| Compound | Symmetry | Method | Result |
|---|---|---|---|
| GaCuPtNi | Pmmm | PBEsol+SOC | ħω_p,a 4.4 eV; plasma frequency along the b axis 3.1 eV; plasma frequency ωp along c 3.6 eV |
| Al₅IrY | P4/mmm | PBEsol+SOC | ħω_p,a 5.1 eV; plasma frequency ωp along c 3.2 eV |